Calculated properties

cubic Cd2Sb2O7 [Fd-3m, cubic] by MACE-MPA-0 (machine-learned potential) → unit cell volume (Z = 8) 1133 Å³
monoclinic ordered Sn0.5Si0.5O2 [P2, monoclinic] by r²SCAN → volume of the conventional unit cell (18 atoms) 312.1 Å³
BeZn3TeS3 [R3m] by PET-MAD-S 1.6 (machine-learned potential) → cell volume V (hexagonal axes, Z = 3) 485.6 Å³, volume per atom 20.23 Å³
monoclinic CoPdHf3Si4 [Cm, monoclinic] by PBEsol → cell volume 275.9 Å³, number of formula units Z 2, volume per atom 15.33 Å³
CaF2-type NiSi2 by GFN1-xTB (tight binding) → cell volume 179.7 Å³, number of formula units Z 4, volume per atom 14.97 Å³
tetragonal Nd2S2Te [I4/mmm, tetragonal] by PET-OMat-S (machine-learned potential) → unit cell volume 296.6 Å³, number of atoms in the cell 10
tetragonal ScMnC2 [P4/nmm, tetragonal] by PET-OMat-S (machine-learned potential) → volume of the conventional unit cell (Z = 2) 83.17 Å³
tetragonal Pd2CoIn [P4/mmm, tetragonal] by r²SCAN → cell volume (4 atoms) 61.82 Å³
Au3VSe4 [P-43m] by rSCAN → cell volume (8 atoms) 220.5 Å³
orthorhombic Ta5Pd [Cmmm, orthorhombic] by TM → volume of the unit cell 207.3 Å³, number of atoms in the cell 12
hexagonal HfMn2O3 [P-62c, hexagonal] by SOGGA11 → cell volume 136.7 Å³, number of formula units Z 2
tetragonal Rh5AuIn4 [P4/mmm, tetragonal] by r²SCAN → conventional cell volume (10 atoms) 163.1 Å³
tetragonal HfZr2SiO8 [P-42m, tetragonal] by PBEsol → volume of the conventional unit cell (12 atoms) 125.1 Å³
trigonal CaSn2Sb2 [P-3m1, trigonal] by PBEsol → conventional cell volume 154.5 Å³, number of formula units Z 1
Ba2Fe6O11 [P-6] by r²SCAN+U → volume of the conventional unit cell 293.7 Å³, number of atoms in the cell 19
tetragonal Y2Ni3AuSn4 [P-4m2, tetragonal] by r²SCAN → conventional cell volume 199.8 Å³, number of atoms in the cell 10, volume per atom 19.98 Å³
trigonal Ge2C [P3m1, trigonal] by LDA → conventional cell volume 85.66 Å³, number of formula units Z 2
monoclinic ordered In0.2Al0.8As0.2Sb0.6P0.2 [Cm, monoclinic] by HSE06 → unit cell volume (20 atoms) 541.9 Å³
CuAlP2Se6 [R3] by vdW-DF3-opt2 → conventional cell volume (hexagonal axes) 687.3 Å³, number of atoms in the cell 30, volume per atom 22.91 Å³
tetragonal Sr8Fe8O23 [I4/mmm, tetragonal] by HSE06 → unit cell volume 911.0 Å³, number of formula units Z 2
tetragonal ordered CuIn0.5Al0.5Se2 [I-4, tetragonal] by r²SCAN → volume of the conventional unit cell 368.8 Å³, number of atoms in the cell 16
orthorhombic In6Ga2Te7S [Amm2, orthorhombic] by r²SCAN → cell volume 1002 Å³, number of formula units Z 2, volume per atom 31.30 Å³
monoclinic Cd2ZnS2Se [Cm, monoclinic] by PET-MAD-S 1.6 (machine-learned potential) → unit cell volume 291.6 Å³, number of atoms in the cell 12
Cd6MgZnS6Se2 [Fmm2] by PBEsol → unit cell volume (64 atoms) 1561 Å³
monoclinic SnPt2S2Se4 [C2/m, monoclinic] by HSE06+D3 → unit cell volume 399.4 Å³, number of formula units Z 2, volume per atom 22.19 Å³
cubic AlCrF6 [Fm-3m, cubic] by r²SCAN+U+rVV10 → conventional cell volume (Z = 4) 403.5 Å³
tetragonal LiBaScP2 [I-4m2, tetragonal] by MACE-MPA-0 (machine-learned potential) → unit-cell volume 234.5 Å³, number of atoms in the cell 10
trigonal Fe2Ni9Sb [P-3m1, trigonal] by r²SCAN → cell volume (12 atoms) 137.6 Å³
hexagonal ThIr5 [P6/mmm, hexagonal] by PBEsol → cell volume V (6 atoms) 104.0 Å³, volume per atom 17.33 Å³
HfCrGe [Pnma] by PBE → volume of the unit cell (Z = 4) 195.4 Å³
monoclinic AgAuIn2O4 [P2/m, monoclinic] by PBEsol → cell volume (8 atoms) 117.1 Å³, volume per atom 14.63 Å³
hexagonal BeO [P63/m, hexagonal] by r²SCAN → unit cell volume 97.41 Å³, number of atoms in the cell 12